Calculated properties

orthorhombic CrMg2LaN4 (Pmn2_1) by r²SCAN -> magnetization M 0.12 μ_B/atom
monolayer SnO on TaSe2 by r²SCAN+rVV10 -> unrelaxed work of separation W_sep 0.247 J/m², interlayer distance 3.53 Å, contact work function 5.61 eV, ΔE_vac on adding the sheet -0.415 eV
trigonal ordered Mg0.5Hg0.5Se (P3m1), (10-10) facet, top layer MgSe, then HgSe, from the bulk band edges by HSE -> conduction band minimum below the vacuum level 4.84 eV
GeSi2S6 (C2/c) by HSE -> electronic part of the relative permittivity (ε_el) 4.97, index of refraction (n) 2.23, optical birefringence 0.118, optical reflectivity at photon energies below E_g 0.145, α_e 28.0 Å³ per formula unit
trigonal AuBi3Se2 (P-3m1) by r²SCAN+rVV10 -> L* 87, redness (a*) -1, CIE 1976 b* coordinate 2, metric chroma C*_ab 2
orthorhombic Co2TeO3F2 (Pnma) by r²SCAN+U -> calculated band-gap energy 3.51 eV
tetragonal Fe5GeB2 (I4/mcm) by r²SCAN -> magnitude of C_Q(B) 0.230 MHz, highest B NQR frequency 0.121 MHz
orthorhombic CsNO3 (Pmmn) by r²SCAN -> calculated band-gap energy 3.62 eV
Al3GaSnAs2Se (Cm) by PET-MAD-S 1.6 (machine-learned potential) -> bulk elastic modulus 58 GPa
orthorhombic FeVSi (Amm2) by r²SCAN -> electron occupation of the 3d subshell per vanadium atom 4.1, vanadium 3d band centre (filled states only, Fermi level at zero) -2.22 eV, electron occupation of the 3d subshell per iron atom 6.9, iron 3d band centre (filled states only, Fermi level at zero) -2.71 eV, electron occupation of the 3p subshell per silicon atom 3.1, silicon 3p band centre (filled states only, Fermi level at zero) -4.21 eV
cubic In4Co3Mg3 (Im-3m), double counting: fixed, bands: pbesol, kelvin: 600 by PBEsol+DMFT at 600 K with a fixed double counting, paramagnetic -> calculated paramagnetic-phase band gap from dynamical mean-field theory 0.0 eV, DMFT mass enhancement 1.73, Sommerfeld coefficient γ per formula unit from DMFT 48.9 mJ/(mol K²), maximum persistent local magnetic moment along one axis in the paramagnetic state (DMFT) 0.55 Bohr magnetons, highest DMFT-calculated instantaneous local moment along the quantization axis 1.42 Bohr magnetons
monoclinic In3Cu2La3 (C2/m) by r²SCAN -> ħω_p 2.77 eV, square root of the mean-square Fermi velocity 2.97 ×10⁵ m/s, resistivity–mean free path product (ρλ) 21.5 ×10⁻¹⁶ Ω m², lowest plasma frequency ω_p 2.18 eV, largest principal value of ω_p 3.11 eV, ρλ product along the best axis 18.8 ×10⁻¹⁶ Ω m²
MnVO4 (Cmmm) by GGA-PBEsol -> heat of formation -2.14 eV per atom
Ag3WO3F3 (R3) by r²SCAN shifted to the HSE06 gap -> refractive index for 589 nm light polarised normal to the c axis 2.10, refractive index n in the crystallographic c direction at λ = 589 nm 1.90
monoclinic MoCeO4Cl (Pc) by LDA -> heat of formation -2.74 eV per atom
Sr2Sc2O5 (C2/m), (010) surface, 6.2 Å film by HISS -> conduction band minimum below the vacuum level 0.95 eV
tetragonal ordered Ta0.5Nb0.5CoSi (P-4m2) by GGA-PBEsol -> electron band mass 0.22 mₑ
monoclinic Ni3Pt5Co2 (C2/m), -0.8% isotropic strain within the (001) plane by r²SCAN -> calculated band-gap energy 0.00 eV
monoclinic Sc2SeS2 (C2/m) by r²SCAN -> magnetization M 0.00 μ_B/atom
cubic TiMg6O8 (Fm-3m) by HSE06 with spin-orbit coupling where it matters, at 300 K -> m*_DOS,e (HSE06) 13.34 mₑ
monoclinic Bi6ZnO16S2 (C2) by r²SCAN (remark: signs depend on the cell's orientation) -> Pockels tensor component r41 0.10 pm/V, Pockels tensor component r12 0.05 pm/V
Cs6Au2I2Br (C2/m) by r²SCAN+rVV10 -> volume per atom 55.2 A^3/atom
zinc-blende AlAs, defect pair of substitutional silicon on the aluminum site and an arsenic vacancy by HSE (remark: Si_Al–v_As can rearrange into a lower defect) -> metastable charge-state transition level (2+/+) referenced to the VBM 0.98 eV, metastable charge-state transition level (2+/+) under the CBM 1.11 eV, metastable charge-state transition level (+/0) referenced to the VBM 0.84 eV, metastable charge-state transition level (+/0) under the CBM 1.25 eV
triclinic OsLi2KBr8 (P-1) by r²SCAN+rVV10 shifted to the HSE06 gap -> RI (long-wavelength limit) 2.37, electronic part of the relative permittivity (ε_el) 5.64, n(589 nm) 1.61, long-wavelength refractive-index anisotropy 0.260, optical birefringence at 589 nm 0.864, direct-transition absorption onset at α = 1 × 10⁴ cm⁻¹ 1.20 eV
triclinic TiAl15Y16O48 (P-1), (1-10) facet by r²SCAN -> γ_surf 1.65 J/m²
rhombohedral USr3S6 (R-3c), at T = 600 K by r²SCAN+rVV10 -> lattice heat conductivity 0.93 W/mK, lattice thermal conductivity without isotope scattering 0.93 W/mK, lattice thermal conductivity κ_L for 100 nm grains 0.82 W/mK, thermal diffusivity of the lattice 0.61 mm²/s, heat capacity at constant volume (C_v) 1.51 MJ/(m³ K), anharmonic phonon line width in % of frequency (heat-capacity-weighted average) 5.5
orthorhombic ordered Sc0.25In0.25Al0.5N (Pmm2), substitutional cadmium on the aluminum site (site 1 of 2), 1 in every 8 substituted by M08-HX -> calculated energy of the lowest unoccupied state relative to the highest occupied state 0.000 eV
rhombohedral ordered Hf0.75Ti0.25Se2 (R-3m) by r²SCAN+rVV10 -> energy above the ground-state hull 21 meV/atom, atomization energy per atom 5.35 eV per atom, density ρ 6.69 g/cm^3, heat of formation with spin-orbit effects included -1.463 eV per atom
tetragonal NpCuF6 (I4/m) by r²SCAN shifted to the HSE06 gap -> direct-transition absorption onset at α = 1 × 10⁴ cm⁻¹ 3.69 eV, calculated energy difference ΔE (absorption onset minus band gap) 0.00 eV, direct-transition absorption onset at α = 10 × 10⁴ cm⁻¹ 3.72 eV, direct contribution to the absorption coefficient at 589 nm 0.00 per μm, theoretical maximum power conversion efficiency of a 0.5 μm thick solar cell from direct absorption 0.6 %
tetragonal PtPd2Ir (P4mm) by r²SCAN -> magnetization M 0.21 μ_B/atom
Rb2AgYCl6 (P21/c) by r²SCAN+rVV10 -> conduction-band effective mass 13° off the bc-plane normal 0.81 mₑ, electron mass parallel to the b-axis 0.83 mₑ, effective electron mass at 13° to the c direction 0.89 mₑ
orthorhombic Sr2Si (Pnma) by r²SCAN + SOC (remark: The undoped crystal's own electrons and holes change the coefficient by 10 μV/K or more up to 10¹⁸ per cm³ at 600 K and up to 10¹⁹ at 900 K, and the second set's often at heavier doping and lower temperature too. Those values, of which some even have their sign reversed, hang on the gap, and on giving electrons and holes the same relaxation time. r2SCAN usually makes a gap too narrow) -> intrinsic electron or hole concentration at 600 K 1.3e+17 per cm³, intrinsic electron or hole concentration at 900 K 2.3e+18 per cm³